DFT results

[PET-OMat-S (machine-learned potential)] ordered Ge₀.₂₅Si₀.₇₅ [C2/m]: lowest Γ-point phonon frequency excluding acoustic modes (imaginary reported as negative) = 92.66 cm-1
[DFT-PBEsol] LaAgCdAs₂ [P3m1]: theoretical VBM–CBM gap = 0.49 eV